{"compound": "barium lanthanum indium telluride (Ba₂LaInTe₅)", "space_group": "Cmc2₁", "method": "r2SCAN+rVV10", "elastic tensor component C44 [GPa]": 13.8, "elastic tensor component C55 [GPa]": 29.3, "elastic tensor component C66 [GPa]": 17.9}